{"compound": "orthorhombic Y₂Zn₅Al", "space_group": "Cmcm, no. 63", "method": "r2SCAN", "energy above hull [meV/atom]": 14, "cohesive energy [eV/atom]": 2.82, "states at Fermi level [per eV per atom]": 0.52, "unenhanced Sommerfeld coefficient [mJ/(mol K²)]": 9.68, "density [g/cm³]": 5.89}
{"compound": "rhombohedral Sc₆TaO₁₂", "space_group": "R3̄, no. 148", "method": "r2SCAN", "energy above hull [meV/atom]": 67, "cohesive energy [eV/atom]": 7.06, "states at Fermi level [per eV per atom]": 0.43, "unenhanced Sommerfeld coefficient [mJ/(mol K²)]": 19.2, "density [g/cm³]": 4.91, "formation energy with spin-orbit coupling [eV/atom]": -3.571}